DFT results

- Li₂Sr₃Ge₃ [#63]: r²SCAN+rVV10 spin polarisation of the current, negative for the minority spin 0.00 %, root-mean-square Fermi velocity 3.40 10⁵ m/s, lowest plasma frequency of any direction 1.17 eV, resistivity times mean free path 36.8 10⁻¹⁶ Ω m², resistivity times mean free path, along the best axis 21.9 10⁻¹⁶ Ω m², resistivity times mean free path, along the worst axis 100.7 10⁻¹⁶ Ω m²